CaGaO2Br (C2/m) / DFT (r2SCAN) / abs(CQ) for Ga 28.9 MHz / highest Ga NQR frequency 14.7 MHz / Vzz at the Br nucleus -5.24 ×10²¹ V/m² / ηQ(Br) 0.64 / abs(CQ) for Br 39.1 MHz / highest Br NQR frequency 20.9 MHz
HfIrGe (Pnma) / DFT (r2SCAN) / abs(CQ) for Ge 2.57 MHz / highest Ge NQR frequency 0.410 MHz
lutetium sesquioxide (R-3c) / DFT (r2SCAN) / abs(CQ) for O 0.504 MHz / highest O NQR frequency 0.151 MHz
BaZn3Al4 (P4/mmm) / DFT (r2SCAN) / abs(CQ) for Al 3.62 MHz / highest Al NQR frequency 1.09 MHz